When Ba4AlSbO8 (space group Cmmm) (T/K = 300) is calculated with r²SCAN, the phonon frequency at which cumulative κ_lat reaches 50% of the total is 53 cm-1 and the phonon frequency at which cumulative κ_lat reaches 90% of the total is 245 cm-1.
When D019 MoRh3 (space group P63/mmc) (at 300 K) is calculated with r²SCAN, the phonon frequency at which cumulative κ_lat reaches 50% of the total is 144 cm-1 and the phonon frequency at which cumulative κ_lat reaches 90% of the total is 195 cm-1.
When Fe2(C2O4)(HPO4)2·2H2O (space group P-1) (at 300 K) is calculated with r2SCAN+U+rVV10, the phonon frequency at which cumulative κ_lat reaches 50% of the total is 54 cm-1 and the phonon frequency at which cumulative κ_lat reaches 90% of the total is 188 cm-1.
When Cs3Al2F9 (space group P63/mmc) (at 300 K) is calculated with r²SCAN, the phonon frequency at which cumulative κ_lat reaches 50% of the total is 33 cm-1 and the phonon frequency at which cumulative κ_lat reaches 90% of the total is 323 cm-1.
We ran r²SCAN on Heusler Ru2TiSn (space group Fm-3m) (at 300 K) and found that its phonon frequency at which cumulative κ_lat reaches 50% of the total is 110 cm-1 and its phonon frequency at which cumulative κ_lat reaches 90% of the total is 211 cm-1.
When NaLi2LaP2 (space group P-3m1) (T/K = 600) is calculated with r²SCAN, the phonon frequency at which cumulative κ_lat reaches 50% of the total is 57 cm-1 and the phonon frequency at which cumulative κ_lat reaches 90% of the total is 198 cm-1.
When Zn3MoN4 (space group Pmn21) (at 300 K) is calculated with r²SCAN, the phonon frequency at which cumulative κ_lat reaches 50% of the total is 63 cm-1 and the phonon frequency at which cumulative κ_lat reaches 90% of the total is 139 cm-1.
We ran r2SCAN+rVV10 on Sr2Hf3S8 (space group C2/m) (T/K = 300) and found that its phonon frequency at which cumulative κ_lat reaches 50% of the total is 34 cm-1 and its phonon frequency at which cumulative κ_lat reaches 90% of the total is 102 cm-1.
We ran r²SCAN on NiPtSi2 (space group P21/m) (T/K = 300) and found that its phonon frequency at which cumulative κ_lat reaches 50% of the total is 56 cm-1 and its phonon frequency at which cumulative κ_lat reaches 90% of the total is 121 cm-1.
When CaCuO2 (space group Cmcm) (T/K = 300) is calculated with r²SCAN, the phonon frequency at which cumulative κ_lat reaches 50% of the total is 87 cm-1 and the phonon frequency at which cumulative κ_lat reaches 90% of the total is 256 cm-1.
When MgFeAlO4 (space group P4122) (at 300 K) is calculated with r2SCAN+U, the phonon frequency at which cumulative κ_lat reaches 50% of the total is 82 cm-1 and the phonon frequency at which cumulative κ_lat reaches 90% of the total is 147 cm-1.
When CoPdTeO6 (space group P-31c) (at 300 K) is calculated with r2SCAN+U, the phonon frequency at which cumulative κ_lat reaches 50% of the total is 79 cm-1 and the phonon frequency at which cumulative κ_lat reaches 90% of the total is 195 cm-1.